Computed values

NiGe(001)/Ge(001) interface with P substituted for Ge (at a coverage of 1.03 × 10¹⁴ atoms cm⁻²) was studied in r²SCAN (remark: the contact is strongly strained; an idealized interface; this method failed its lab check), where its energy difference ΔE for Ge-site substitution in bulk-like Ge, measured from the main interface site equals 1.11 eV, its ΔE (substituting for Ge in Ge atomic layer 7, with respect to the main interfacial site) equals 0.86 eV, its energy at the substitutional site in the third Ge atomic layer relative to the main interface site equals 0.32 eV, its energy difference ΔE for Ge-site substitution in the first Ge atomic layer, measured from the main interface site equals 0.04 eV, its energy difference (Ge site in the 3rd atomic plane of NiGe minus main interface site) equals 0.04 eV and its relative energy (Ge-site substitution in the 6th NiGe atomic layer vs. main interfacial site) equals 0.00 eV. O as an interstitial at the interface of Al(001) on Ge(001) (1.55×10¹⁴ per cm²) was studied in r²SCAN (remark: an idealized interface; this method failed its lab check), where its interstitial energy in the germanium interior with respect to the main interface site equals 2.37 eV, its interfacial interstitial energy relative to the main interface site equals 0.00 eV, its relative defect energy of X_Al in the interface, referred to the main interface site equals -0.10 eV and its interstitial energy in the aluminum interior with respect to the main interface site equals 0.07 eV. Within r²SCAN, Si in place of Ge at the interface of NiGe(212) on Ge(001) (1.55×10¹⁴ per cm²) (remark: the contact is strongly strained; an idealized interface; this method failed its lab check) is found to have a relative energy (Ge site in bulk-like NiGe vs. main interface site) of 0.07 eV. Ge in place of Si at the interface of NiSi(010) on Si(001) (1.69×10¹⁴ per cm²) was studied in HSE06 (remark: an idealized interface; the same calculation in r2SCAN failed its lab check), where its energy difference ΔE for Si-site substitution in bulk-like Si, measured from the main interface site equals 0.04 eV, its energy at the substitutional site in the third Si atomic layer relative to the main interface site equals 0.01 eV, its energy difference ΔE for Si-site substitution in the first Si atomic layer, measured from the main interface site equals 0.00 eV and its relative energy (Si site in bulk-like NiSi vs. main interface site) equals 0.41 eV.